Task: estimate the r2SCAN meta-GGA result for SnCo2BaN2 (space group No. 59).
Answer: unit cell volume (Z = 2) 232.9 Å³